With DFT-r2SCAN, we obtain for V<sub>3</sub>Sb(PO<sub>4</sub>)<sub>6</sub> [P1] a m<sub>h</sub>* at 13° from [1−1−1] of 7.6 m₀ and a m<sub>h</sub>* at 22° from [11−1] of 16 m₀.